{"compound": "Au7Zn2Ga2", "space_group": "C2/m, monoclinic", "method": "r2SCAN", "unit cell volume (22 atoms) [Å³]": 392.7}
{"compound": "Cs2NaRhCl6", "space_group": "Fm-3m", "method": "PET-MAD-S 1.6 (machine-learned potential)", "conventional cell volume [Å³]": 1086, "number of formula units Z": 4}
{"compound": "CdZnV4O8", "space_group": "I-4, tetragonal", "method": "r2SCAN+U", "cell volume V [Å³]": 314.4, "number of formula units Z": 2}
{"compound": "Ag3HgRu4O12", "space_group": "P1, triclinic", "method": "r2SCAN", "unit-cell volume (Z = 3) [Å³]": 784.2}
{"compound": "Nb2NiAl3", "space_group": "P63/mmc, hexagonal", "method": "vdW-DF-cx", "cell volume (12 atoms) [Å³]": 177.5, "volume per atom [Å³]": 14.79}
{"compound": "Ag4ZnTeO6", "space_group": "P3112, trigonal", "method": "HSE06", "conventional cell volume [Å³]": 514.1, "number of formula units Z": 3}
{"compound": "Al5P2As2Sb", "space_group": "Imm2", "method": "PBEsol", "cell volume V [Å³]": 460.9, "number of formula units Z": 2}
{"compound": "Ca5Ag12CdTe12", "space_group": "C2/m", "method": "HSEsol", "unit-cell volume [Å³]": 3162, "number of formula units Z": 4}
{"compound": "Ge", "space_group": "Cmcm", "method": "r2SCAN", "volume of the conventional unit cell (24 atoms) [Å³]": 591.2}
{"compound": "Ag2Al", "space_group": "I4/mmm, tetragonal", "method": "optB88-vdW", "unit cell volume (Z = 2) [Å³]": 100.9, "volume per atom [Å³]": 16.81}
{"compound": "CuAsC2O6", "space_group": "R-3, rhombohedral", "method": "SevenNet-0 (machine-learned potential)", "conventional cell volume (hexagonal axes, Z = 3) [Å³]": 313.2}
{"compound": "TaNbMo6", "space_group": "P4/mmm, tetragonal", "method": "PET-OMat-S (machine-learned potential)", "unit cell volume (8 atoms) [Å³]": 133.9}
{"compound": "skutterudite IrAs3", "method": "HSE06", "volume of the conventional unit cell [Å³]": 609.0, "number of formula units Z": 8}
{"compound": "Ir6Sn5B2", "space_group": "P-62m, hexagonal", "method": "r2SCAN", "cell volume V [Å³]": 214.5, "number of atoms in the cell": 13}
{"compound": "Li2PbNb2O7", "space_group": "I4/mmm, tetragonal", "method": "PBE", "cell volume V (Z = 2) [Å³]": 292.7}
{"compound": "Zn4SSe2Te", "space_group": "Pmm2, orthorhombic", "method": "MS0", "unit cell volume (8 atoms) [Å³]": 187.2, "volume per atom [Å³]": 23.40}